First-principles data

crystal; symmetry; case; functional; formation energy [eV/atom]; measured
alpha-tantalum hemicarbide; P-3m1, no. 164; -; SCAN; -0.60; formation enthalpy = -197.6 kJ/mol (α, hexagonal, 298 K)
V8Pt; I4/mmm; -; r2SCAN meta-GGA; -0.23; -
SrRhCu; Imma; -; r2SCAN meta-GGA; -0.20; -
SrCaMgP2; Cmc2_1, no. 36; -; r2SCAN+rVV10; -1.27; -
HfSiS; P4/nmm, no. 129; -; r2SCAN+rVV10; -1.30; -
Zn2Mo3O8; P6_3mc, no. 186; -; PBE+U; -1.79; -
Y4RuNi3; I4/mmm, no. 139; I4/mmm-ordered, unlike-pair fraction 42%; SevenNet-l3i5 (machine-learned potential); -0.40; -
Na2Ga2GeS6; Fdd2, no. 43; -; r2SCAN meta-GGA; -0.97; -